DFT results

r²SCAN run on AcPdBi (P63/mmc, no. 194) finished: conventional cell volume = 172.7 Å³, number of formula units Z = 2
SevenNet-l3i5 (machine-learned potential) run on VNiCoGa (F-43m, no. 216) finished: cell volume = 192.2 Å³, number of formula units Z = 4
PBEsol run on RbCd4P2Sb (R-3m, no. 166) finished: conventional cell volume (hexagonal axes, Z = 3) = 638.5 Å³
r2SCAN+rVV10 run on K5Ti3O6F5 (P21) finished: unit cell volume (Z = 4) = 1053 Å³
r²SCAN run on In2GaAlSb4 (P-4m2) finished: unit cell volume = 256.4 Å³, number of formula units Z = 1
r2SCAN+rVV10 run on LiBiMgCl6 (P312, no. 149) finished: unit cell volume = 214.7 Å³, number of atoms in the cell = 9
PET-MAD-S 1.6 (machine-learned potential) run on Sc4Sb3S (Cmmm) finished: conventional cell volume = 377.7 Å³, number of atoms in the cell = 16
r2SCAN+D3(BJ)-ATM run on InGa3Al2N6 (P-4m2, no. 115) finished: volume of the conventional unit cell = 139.2 Å³, number of formula units Z = 1, volume per atom = 11.60 Å³
PBEsol run on BaNb5O8 (P4/m, no. 83) finished: unit cell volume (Z = 1) = 177.2 Å³, volume per atom = 12.66 Å³
SevenNet-0 (machine-learned potential) run on GeSnO4 (Cmmm, no. 65) finished: conventional cell volume = 133.8 Å³, number of atoms in the cell = 12, volume per atom = 11.15 Å³
MACE-MPA-0 (machine-learned potential) run on Co2HfV2 (I4/mmm, no. 139) finished: volume of the conventional unit cell = 143.6 Å³, number of formula units Z = 2, volume per atom = 14.36 Å³
PET-OMat-S (machine-learned potential) run on NbNi2Cu (P4/mmm, no. 123) finished: unit cell volume = 52.18 Å³, number of formula units Z = 1, volume per atom = 13.04 Å³
PBEsol run on HfCoPdIn (F-43m, no. 216) finished: volume of the unit cell (Z = 4) = 255.2 Å³, volume per atom = 15.95 Å³
PBE+D3 run on potassium lutetium sulfide (R-3m, no. 166) finished: cell volume V (hexagonal axes) = 293.4 Å³, number of formula units Z = 3
LDA run on Sc2Sb2Se3S3 (Pm, no. 6) finished: cell volume V = 232.7 Å³, number of atoms in the cell = 10, volume per atom = 23.27 Å³
PBEsol run on CrFe5Pd (R3m, no. 160) finished: unit cell volume (hexagonal axes) = 237.0 Å³, number of atoms in the cell = 21
r2SCAN+D3(BJ) run on Be2BrCl3 (Cm) finished: conventional cell volume = 276.0 Å³, number of formula units Z = 2
PBE run on YRu2Si2 (I4/mmm, no. 139) finished: cell volume = 167.7 Å³, number of atoms in the cell = 10
PBEsol run on Hg4S3Te (I-42m, no. 121) finished: conventional cell volume = 882.4 Å³, number of formula units Z = 4
r2SCAN+U run on V6O13 (C2/m) finished: unit-cell volume = 434.7 Å³, number of atoms in the cell = 38, volume per atom = 11.44 Å³
r²SCAN run on CsNaNi2H6 (P63/mmc, no. 194) finished: conventional cell volume = 223.8 Å³, number of formula units Z = 2
r²SCAN run on scheelite-type barium molybdate (I41/a, no. 88) finished: unit cell volume (24 atoms) = 402.7 Å³
MACE-MPA-0 (machine-learned potential) run on Mg2Dy (P63/mmc, no. 194) finished: unit cell volume (Z = 2) = 158.1 Å³
HSE06 run on Ag3In (I4/mmm) finished: volume of the unit cell = 149.5 Å³, number of atoms in the cell = 8
HSE06 run on AlScIrPt (F-43m) finished: conventional cell volume (Z = 4) = 246.5 Å³
OFR2 run on Sr2CuO2Se (P4/mmm) finished: volume of the unit cell (6 atoms) = 104.6 Å³, volume per atom = 17.43 Å³
rVV10 run on C5H3Cl2N (Fmm2) finished: volume of the conventional unit cell (44 atoms) = 585.3 Å³, volume per atom = 13.30 Å³
r²SCAN run on Li2WAl (P4/nmm, no. 129) finished: cell volume (8 atoms) = 138.4 Å³
r2SCAN+U run on KLi2FeF6 (I4mm, no. 107) finished: cell volume (20 atoms) = 262.8 Å³, volume per atom = 13.14 Å³
HSE03 run on AgNi2AlO4 (I-42m, no. 121) finished: volume of the conventional unit cell = 190.1 Å³, number of formula units Z = 2
r²SCAN run on HfNb2CN2 (Immm, no. 71) finished: unit cell volume = 135.6 Å³, number of formula units Z = 2
HSE06 run on CdMg3Se2STe (Cm, no. 8) finished: cell volume V = 441.5 Å³, number of formula units Z = 2, volume per atom = 27.59 Å³